DFT results

Sc15Mo3N16F2 (P1, #1), distant dopant pair by HSE06 (remark: doubtful: it includes the strain energy of another functional's geometry) => interaction energy of the pair (negative for attraction) 0.675 eV
lithium gallium tungsten oxide (LiGaW2O8) (P2/c, #13), T = 300 K by r²SCAN => frequency below which heat is carried in 100 nm grains (50%) 71 cm-1, frequency below which heat is carried in 100 nm grains (90%) 278 cm-1